SbSe2 in C2/m, compare: mixture
functional: PBEsol against the same mixture relaxed again
PBEsol energy relative to the mixture of competing phases: 3 meV/atom